Computed values

Crystal & Space group & Theory & Energy spacing of the two uppermost valence bands [eV] \\
\hline
AgBaP & P2₁3 & r2SCAN+rVV10 & 0.00 \\
C₅H₇Br₃N₂ & P2₁/c & r2SCAN+rVV10 & 0.00 \\
ordered CsI₀.₇₅Cl₀.₂₅ & Cmmm & r2SCAN+rVV10 & 0.01 \\
VKRbSe₂S & C2/m & r2SCAN+rVV10 & 0.97 \\